Computed values

We ran HSEsol on CsKNaSb (P3̄m1, no. 164) and found that its calculated band gap is 1.0 eV. When Li₂TaNbRh₂In₂ (R3m, no. 160) is calculated with r2SCAN, the calculated band gap is 1.0 eV. We ran HSE06 on BaPtCl4 (I-4m2) and found that its calculated band gap is 3.5 eV. We ran HSE06 on BaGa₄O₇ (Pmn2₁, no. 31) and found that its calculated band gap is 4.6 eV. We ran HSE06+D3 on PbMgGa₂O₄(OH)₄ (P1̄, no. 2) and found that its calculated band gap is 3.6 eV. We ran HSE06 on Ru₃Al₂Si₃ (P1̄, no. 2) and found that its calculated band gap is 0.6 eV. When CaBiIn₂O₆ (R3, no. 146) is calculated with HSE06, the calculated band gap is 0.8 eV. We ran r²SCANh on Ba₂MgUO₆ (Fm3̄m, no. 225) and found that its calculated band gap is 3.3 eV. When Ti₂Co₄ZnAl (P4/mmm, no. 123) is calculated with r2SCAN, the calculated band gap is 0.0 eV. When TaNb2N3 (R32) is calculated with HSE06, the calculated band gap is 0.0 eV. When C₁₀H₉NO₂ (P2₁, no. 4) (at 2 GPa) is calculated with HSE06+D3(BJ), the calculated band gap is 3.7 eV. We ran HSE06 on InSiSe₃ (P3̄1m, no. 162) and found that its calculated band gap is 1.6 eV.